DFT results

Mg2Cd2SeTe3 [Fmm2]; DFT-HSE06; calculated lowest direct band-gap energy E_dir: 2.229 eV
gadolinium lutetium molybdenum oxide (GdLu7Mo12O48) [No. 1]; DFT-r2SCAN; formation energy per atom: -2.70 eV atom⁻¹
beta-GaN, +0.8% uniaxial strain parallel to [110]; CAM-B3LYP; calculated lowest direct band-gap energy E_dir: 6.019 eV; elastic strain energy: 0.693 meV atom⁻¹; stress along the uniaxial loading direction (positive for tension): 2.552 GPa; vs lab value: unstrained GaN (zinc blende, F-43m): band gap 3.28 eV (direct)
K2NaGaP2 [Ibam]; r2SCAN + spin-orbit coupling; Seebeck coefficient S_a of the undoped material at 900 K: -234 μV/K; intrinsic Seebeck coefficient along the b axis at 900 K: -913 μV/K; thermopower S (undoped, c direction, 900 K): -764 μV/K
Ca2Ag4InAl3 intermetallic [No. 115]; DFT-r2SCAN; partial DOS of Ca 3d states at E_F per eV and Ca atom: 0.46; partial DOS of Ag 4d states at E_F per eV and Ag atom: 0.064; partial DOS of In 5s states at E_F per eV and In atom: 0.050; partial DOS of In 5p states at E_F per eV and In atom: 0.47; partial DOS of Al 3p states at E_F per eV and Al atom: 0.63
Zn3AuPdNiZr3 [No. 174]; DFT-r2SCAN; absolute value of the nuclear quadrupole coupling constant of nickel: 22.7 MHz; position of the highest-frequency peak in the nickel NQR spectrum: 11.3 MHz; principal EFG component V_zz at the Pd site: 15.1 ×10²¹ V/m²; Pd-site field-gradient asymmetry parameter: 0.00; absolute value of the nuclear quadrupole coupling constant of palladium: 241 MHz; position of the highest-frequency peak in the palladium NQR spectrum: 72.3 MHz
fluorite-type Sn2Pt, 300 K; DFT-r2SCAN (remark: metallic, and in good metals electrons carry most of the heat; the lattice part leaves out scattering by electrons, so may be too high); electronic heat conductivity λ_e at 300 K by the Wiedemann–Franz–Lorenz law: 63 W/m-K; κ_ph: 3.5 W/m-K; isotopically pure lattice thermal conductivity: 3.6 W/m-K; lattice thermal conductivity at a crystallite size of 100 nm: 2.7 W/m-K; lattice thermal diffusivity: 2.0 mm²/s; C_V per unit volume: 1.78 MJ/(m³ K); heat-capacity-weighted mean anharmonic linewidth relative to frequency (%): 2.4
Bi2TaVO8 [P2/c], 2 + 2 superlattice; SevenNet-0 (machine-learned potential); Hill-averaged shear modulus G_H: 32.23 GPa; isotropic Young's modulus in the Voigt–Reuss–Hill (VRH) scheme: 88.86 GPa; Poisson's ratio (Voigt–Reuss–Hill average): 0.378; longitudinal sound velocity v_l (polycrystalline): 4.865 km s⁻¹; S-wave velocity of the polycrystalline material: 2.152 km s⁻¹; elastic Debye temperature θ_D: 290.3 K
barium vanadium oxide (BaV4O8) [No. 12]; r2SCAN+U; elastic stiffness C11: 194 GPa; elastic stiffness C12: 69.2 GPa; elastic stiffness C13: 29.9 GPa; elastic stiffness C22: 163 GPa; elastic stiffness C23: 28.8 GPa; elastic stiffness C33: 124 GPa
AlMo electrode on amorphous HfO2; DFT-r2SCAN (remark: a learned potential made the glass); Φ_m,vac (separated metal slab): 4.13 eV; work of adhesion W_ad for rigid separation: 2.13 J/m²
non-crystalline InGeSbTe (atomic ratio In:Ge:Sb:Te = 12:11:18:59); r2SCAN+rVV10 (remark: a learned potential made the glass); material density: 5.760 g/cm³; elastic modulus (E): 24.440 GPa; average coordination number: 2.957; bond length (mean): 2.848 Å; per-atom formation energy: -0.078 eV atom⁻¹
an amorphous solid of 50.4% CaO, 27.3% Al2O3, 9.2% BaO, 2.2% Y2O3, 4.8% B2O3, 6.2% MgO by moles; r2SCAN+rVV10 (remark: a learned potential made the glass); constant-volume specific heat (harmonic approximation, 500 K): 0.803 J/g·K; constant-volume specific heat (harmonic approximation, 600 K): 0.836 J/g·K